Calculated properties

Formula, Symmetry, System, Method, Result
ZrTiZn2, P4/mmm, -, r2SCAN meta-GGA, V/N 16.7 Å^3/atom
SnCuHo3S7, "P63, #173", -, r2SCAN meta-GGA, average Ho Bader charge 1.99 e; average Cu Bader charge 0.38 e; average Sn Bader charge 1.62 e; average S Bader charge -1.14 e
C15 CaPd2, Fd-3m, -, r2SCAN meta-GGA, phonon free energy at 50 K 25 meV atom⁻¹; phonon free energy at 100 K 20 meV atom⁻¹; phonon free energy at 200 K -3 meV atom⁻¹; phonon free energy at 298 K -37 meV atom⁻¹; phonon free energy at 600 K -184 meV atom⁻¹; phonon free energy at 1000 K -440 meV atom⁻¹
Bi2Sn3In2, "Pnnm, #58", 119Sn nuclear gamma resonance (NGR) spectrum, r2SCAN+rVV10, mean IS (vs. CaSnO3 or SnO2) 2.61 mm/s
Mn2CuO6, "P-31m, #162", -, r2SCAN+U+rVV10, me* (∥ ab) 3.1 m_e; effective electron mass in the c direction 2.4 m_e
orthorhombic PbCaO3, -, n-type carriers, r2SCAN + SOC, maximum S²σ/τ at 300 K 2.8 ×10¹⁰ W/(m K² s); maximum S²σ/τ at 600 K 7.8 ×10¹⁰ W/(m K² s); maximum S²σ/τ at 900 K 14 ×10¹⁰ W/(m K² s)
Pd4Mg9Sc11, "Cmmm, #65", -, r2SCAN meta-GGA, net magnetization 0.00 μB/atom
VInZnF6, "C2, #5", "(001) slab, outermost layer half a plane of In, subsurface 3 F", r2SCAN+U, E_surf 0.07 J m-2
InZn2Sc, "Amm2, #38", -, r2SCAN meta-GGA, ε′(633 nm) -3.4; Im(ε) at 633 nm 22
HgRb6Se4, "P63mc, #186", -, r2SCAN and r2SCAN+rVV10, maximum polar-mode LO frequency ωLO 162 cm^-1
Mo2GaTlO8, "P-3m1, #164", -, r2SCAN shifted to the HSE06 gap, static refractive index n(0) 1.95; electronic contribution to the dielectric constant 3.81; refractive index at 589 nm 2.00; Δn (long-wavelength limit) 0.030; birefringence at a wavelength of 589 nm 0.029; Abbe value 27
Ga6InAs7, "R3, #146", "bismuth at the arsenic position (site 2 of 3), 1 in 14", MACE-MPA-0 (machine-learned potential), ΔE_sub 1.17 eV